r2SCAN predicts that orthorhombic Ba2HgP2 in Cmc2_1 has an optical dielectric constant calculated with r2SCAN of 10.35.
r2SCAN predicts that hexagonal F5LaOU in P-6m2 has a largest atomic magnetic moment of 1.70 μB, a net magnetization of 0.00 T and an energetic preference for ferromagnetism over the lowest-lying alternative ordering of -54 meV per magnetic atom.